DFT results

SOGGA predicts that ScZrRuPt in F-43m has a unit cell volume of 271.0 Å³ and a number of formula units Z of 4.
r2SCAN predicts that hexagonal PdSe in P6₃/mmc has a volume of the unit cell (Z = 2) of 73.56 Å³.